First-principles data

SrIr2In5 [Immm] by r2SCAN → ⟨V_Bader⟩(Sr) 21.1 Å^3, ⟨V_Bader⟩(Ir) 27.1 Å^3, ⟨V_Bader⟩(In) 22.4 Å^3
SmPd2Ga2 [I4/mmm] by r2SCAN → ⟨V_Bader⟩(Sm) 19.3 Å^3, ⟨V_Bader⟩(Pd) 20.3 Å^3, ⟨V_Bader⟩(Ga) 16.6 Å^3